Computed values

compound, space group, functional, ρ × λ (worst axis) [×10⁻¹⁶ Ω m²]
SrLa2As2, "P4/mbm, no. 127", r²SCAN+rVV10, 82.4
CaZr4Ru5, "P4/mmm, no. 123", r2SCAN meta-GGA, 25.4
La2Ir3PtGa4, "P-4m2, no. 115", r2SCAN meta-GGA, 26.8
La2Pd3Cu, Pmm2, r2SCAN meta-GGA, 28.3